DFT results

r2SCAN+U shifted to the HSE06 gap predicts that KCoAsO4 (R-3, No. 148) has a photon energy at which the direct absorption coefficient reaches 1 μm⁻¹ of 4.27 eV, a computed blueshift of the absorption onset from the bandgap of 0.43 eV, a photon energy at which the direct absorption coefficient reaches 10 μm⁻¹ of 5.66 eV, a direct optical absorption coefficient α at λ = 589 nm of 0.00 per μm and an ideal solar cell efficiency for a 0.5 μm thick absorber with direct absorption only of 0.0 %. r2SCAN+rVV10 shifted to the HSE06 gap predicts that Tl3ZnBr5 (I4/mcm, No. 140) has a photon energy at which the direct absorption coefficient reaches 1 μm⁻¹ of 3.75 eV, a computed blueshift of the absorption onset from the bandgap of 0.07 eV, a photon energy at which the direct absorption coefficient reaches 10 μm⁻¹ of 4.10 eV, a direct optical absorption coefficient α at λ = 589 nm of 0.00 per μm and an ideal solar cell efficiency for a 0.5 μm thick absorber with direct absorption only of 0.4 %. r2SCAN+U shifted to the HSE06 gap predicts that Ca2NiNb2O8 (C2/c, No. 15) has a photon energy at which the direct absorption coefficient reaches 1 μm⁻¹ of 4.81 eV, a computed blueshift of the absorption onset from the bandgap of 0.36 eV, a photon energy at which the direct absorption coefficient reaches 10 μm⁻¹ of 5.02 eV, a direct optical absorption coefficient α at λ = 589 nm of 0.00 per μm and an ideal solar cell efficiency for a 0.5 μm thick absorber with direct absorption only of 0.0 %. r2SCAN+U shifted to the HSE06 gap predicts that Bi2NiGeO6 (R3) has a photon energy at which the direct absorption coefficient reaches 1 μm⁻¹ of 4.22 eV, a computed blueshift of the absorption onset from the bandgap of 0.16 eV, a photon energy at which the direct absorption coefficient reaches 10 μm⁻¹ of 4.49 eV, a direct optical absorption coefficient α at λ = 589 nm of 0.00 per μm and an ideal solar cell efficiency for a 0.5 μm thick absorber with direct absorption only of 0.0 %. r2SCAN+U shifted to the HSE06 gap gives KNa2TiF6 (P1) a photon energy at which the direct absorption coefficient reaches 1 μm⁻¹ of 7.95 eV, a computed blueshift of the absorption onset from the bandgap of 4.55 eV, a photon energy at which the direct absorption coefficient reaches 10 μm⁻¹ of 8.31 eV, a direct optical absorption coefficient α at λ = 589 nm of 0.00 per μm and an ideal solar cell efficiency for a 0.5 μm thick absorber with direct absorption only of 0.1 %. r2SCAN+rVV10 shifted to the HSE06 gap gives Sn(OH)Br (C2/m, No. 12) a photon energy at which the direct absorption coefficient reaches 1 μm⁻¹ of 2.86 eV, a computed blueshift of the absorption onset from the bandgap of 0.05 eV, a photon energy at which the direct absorption coefficient reaches 10 μm⁻¹ of 3.42 eV, a direct optical absorption coefficient α at λ = 589 nm of 0.00 per μm and an ideal solar cell efficiency for a 0.5 μm thick absorber with direct absorption only of 6.1 %. r2SCAN+rVV10 shifted to the HSE06 gap predicts that SrAcAgS3 (Cmcm, No. 63) has a photon energy at which the direct absorption coefficient reaches 1 μm⁻¹ of 3.27 eV, a computed blueshift of the absorption onset from the bandgap of 0.35 eV, a photon energy at which the direct absorption coefficient reaches 10 μm⁻¹ of 3.81 eV, a direct optical absorption coefficient α at λ = 589 nm of 0.00 per μm and an ideal solar cell efficiency for a 0.5 μm thick absorber with direct absorption only of 2.2 %. r2SCAN shifted to the HSE06 gap predicts that K3PaNp2O9 (P-3m1, No. 164) has a photon energy at which the direct absorption coefficient reaches 1 μm⁻¹ of 3.04 eV, a computed blueshift of the absorption onset from the bandgap of 0.11 eV, a photon energy at which the direct absorption coefficient reaches 10 μm⁻¹ of 4.97 eV, a direct optical absorption coefficient α at λ = 589 nm of 0.00 per μm and an ideal solar cell efficiency for a 0.5 μm thick absorber with direct absorption only of 3.6 %. r2SCAN shifted to the HSE06 gap predicts that Rb2(HF)(BF4)F (Cm, No. 8) has a photon energy at which the direct absorption coefficient reaches 1 μm⁻¹ of 9.19 eV, a computed blueshift of the absorption onset from the bandgap of 0.24 eV, a photon energy at which the direct absorption coefficient reaches 10 μm⁻¹ of 11.13 eV, a direct optical absorption coefficient α at λ = 589 nm of 0.00 per μm and an ideal solar cell efficiency for a 0.5 μm thick absorber with direct absorption only of 0.0 %. r2SCAN+rVV10 shifted to the HSE06 gap gives C11H10N2O2 (P2_1, No. 4) a photon energy at which the direct absorption coefficient reaches 1 μm⁻¹ of 4.42 eV, a computed blueshift of the absorption onset from the bandgap of 0.04 eV, a photon energy at which the direct absorption coefficient reaches 10 μm⁻¹ of 4.58 eV, a direct optical absorption coefficient α at λ = 589 nm of 0.00 per μm and an ideal solar cell efficiency for a 0.5 μm thick absorber with direct absorption only of 0.0 %. r2SCAN+U shifted to the HSE06 gap gives double perovskite Ca2MnWO6 a photon energy at which the direct absorption coefficient reaches 1 μm⁻¹ of 3.16 eV, a computed blueshift of the absorption onset from the bandgap of 0.09 eV, a photon energy at which the direct absorption coefficient reaches 10 μm⁻¹ of 3.39 eV, a direct optical absorption coefficient α at λ = 589 nm of 0.00 per μm and an ideal solar cell efficiency for a 0.5 μm thick absorber with direct absorption only of 3.1 %. r2SCAN shifted to the HSE06 gap predicts that Tl3Al7S12 (P2_1, No. 4) has a photon energy at which the direct absorption coefficient reaches 1 μm⁻¹ of 3.79 eV, a computed blueshift of the absorption onset from the bandgap of 0.28 eV, a photon energy at which the direct absorption coefficient reaches 10 μm⁻¹ of 4.07 eV, a direct optical absorption coefficient α at λ = 589 nm of 0.00 per μm and an ideal solar cell efficiency for a 0.5 μm thick absorber with direct absorption only of 0.3 %. r2SCAN+rVV10 shifted to the HSE06 gap predicts that LaAgSe2 (R-3m) has a photon energy at which the direct absorption coefficient reaches 1 μm⁻¹ of 2.95 eV, a computed blueshift of the absorption onset from the bandgap of 0.38 eV, a photon energy at which the direct absorption coefficient reaches 10 μm⁻¹ of 3.09 eV, a direct optical absorption coefficient α at λ = 589 nm of 0.00 per μm and an ideal solar cell efficiency for a 0.5 μm thick absorber with direct absorption only of 4.8 %. r2SCAN shifted to the HSE06 gap gives Pb3Al2F12 (P2_1/c, No. 14) a photon energy at which the direct absorption coefficient reaches 1 μm⁻¹ of 6.69 eV, a computed blueshift of the absorption onset from the bandgap of 0.03 eV, a photon energy at which the direct absorption coefficient reaches 10 μm⁻¹ of 6.89 eV, a direct optical absorption coefficient α at λ = 589 nm of 0.00 per μm and an ideal solar cell efficiency for a 0.5 μm thick absorber with direct absorption only of 0.0 %. r2SCAN+rVV10 shifted to the HSE06 gap gives Rb3HgCl5 (I4/mcm, No. 140) a photon energy at which the direct absorption coefficient reaches 1 μm⁻¹ of 4.00 eV, a computed blueshift of the absorption onset from the bandgap of 0.09 eV, a photon energy at which the direct absorption coefficient reaches 10 μm⁻¹ of 4.49 eV, a direct optical absorption coefficient α at λ = 589 nm of 0.00 per μm and an ideal solar cell efficiency for a 0.5 μm thick absorber with direct absorption only of 0.0 %. r2SCAN+rVV10 shifted to the HSE06 gap gives C16H16FN3O4 (P-1, No. 2) a photon energy at which the direct absorption coefficient reaches 1 μm⁻¹ of 3.77 eV, a computed blueshift of the absorption onset from the bandgap of 0.11 eV, a photon energy at which the direct absorption coefficient reaches 10 μm⁻¹ of 3.86 eV, a direct optical absorption coefficient α at λ = 589 nm of 0.00 per μm and an ideal solar cell efficiency for a 0.5 μm thick absorber with direct absorption only of 0.3 %. r2SCAN+rVV10 shifted to the HSE06 gap gives C6H12O4 (P2/c) a photon energy at which the direct absorption coefficient reaches 1 μm⁻¹ of 6.83 eV, a computed blueshift of the absorption onset from the bandgap of 0.04 eV, a direct optical absorption coefficient α at λ = 589 nm of 0.00 per μm and an ideal solar cell efficiency for a 0.5 μm thick absorber with direct absorption only of 0.0 %. r2SCAN+rVV10 shifted to the HSE06 gap gives RaBrF (P4/nmm, No. 129) a photon energy at which the direct absorption coefficient reaches 1 μm⁻¹ of 6.17 eV, a computed blueshift of the absorption onset from the bandgap of 0.04 eV, a photon energy at which the direct absorption coefficient reaches 10 μm⁻¹ of 6.87 eV, a direct optical absorption coefficient α at λ = 589 nm of 0.00 per μm and an ideal solar cell efficiency for a 0.5 μm thick absorber with direct absorption only of 0.0 %. r2SCAN+U shifted to the HSE06 gap gives inverse spinel NiFe2O4 (Imma, No. 74) a photon energy at which the direct absorption coefficient reaches 1 μm⁻¹ of 3.15 eV, a computed blueshift of the absorption onset from the bandgap of 0.56 eV, a photon energy at which the direct absorption coefficient reaches 10 μm⁻¹ of 3.54 eV, a direct optical absorption coefficient α at λ = 589 nm of 0.00 per μm and an ideal solar cell efficiency for a 0.5 μm thick absorber with direct absorption only of 2.5 %. r2SCAN shifted to the HSE06 gap predicts that RbAgTiF6 (P312) has a photon energy at which the direct absorption coefficient reaches 1 μm⁻¹ of 4.67 eV, a computed blueshift of the absorption onset from the bandgap of 0.01 eV, a photon energy at which the direct absorption coefficient reaches 10 μm⁻¹ of 4.73 eV, a direct optical absorption coefficient α at λ = 589 nm of 0.00 per μm and an ideal solar cell efficiency for a 0.5 μm thick absorber with direct absorption only of 0.0 %. r2SCAN+U shifted to the HSE06 gap predicts that RaCo2(AsO4)2 (R-3, No. 148) has a photon energy at which the direct absorption coefficient reaches 1 μm⁻¹ of 4.18 eV, a computed blueshift of the absorption onset from the bandgap of 0.50 eV, a photon energy at which the direct absorption coefficient reaches 10 μm⁻¹ of 5.67 eV, a direct optical absorption coefficient α at λ = 589 nm of 0.00 per μm and an ideal solar cell efficiency for a 0.5 μm thick absorber with direct absorption only of 0.0 %. r2SCAN shifted to the HSE06 gap gives CsTl2In3F12 (R-3m, No. 166) a photon energy at which the direct absorption coefficient reaches 1 μm⁻¹ of 5.46 eV, a computed blueshift of the absorption onset from the bandgap of 0.17 eV, a photon energy at which the direct absorption coefficient reaches 10 μm⁻¹ of 5.73 eV, a direct optical absorption coefficient α at λ = 589 nm of 0.00 per μm and an ideal solar cell efficiency for a 0.5 μm thick absorber with direct absorption only of 0.0 %. r2SCAN shifted to the HSE06 gap with spin–orbit coupling predicts that La3BiO4Cl4 (Amm2, No. 38) has a photon energy at which the direct absorption coefficient reaches 1 μm⁻¹ of 4.57 eV, a computed blueshift of the absorption onset from the bandgap of 0.16 eV, a photon energy at which the direct absorption coefficient reaches 10 μm⁻¹ of 4.63 eV, a direct optical absorption coefficient α at λ = 589 nm of 0.00 per μm and an ideal solar cell efficiency for a 0.5 μm thick absorber with direct absorption only of 0.0 %. r2SCAN shifted to the HSE06 gap gives LiAlOS (Pmc2_1, No. 26) a photon energy at which the direct absorption coefficient reaches 1 μm⁻¹ of 5.94 eV, a computed blueshift of the absorption onset from the bandgap of 0.80 eV, a photon energy at which the direct absorption coefficient reaches 10 μm⁻¹ of 6.26 eV, a direct optical absorption coefficient α at λ = 589 nm of 0.00 per μm and an ideal solar cell efficiency for a 0.5 μm thick absorber with direct absorption only of 0.0 %.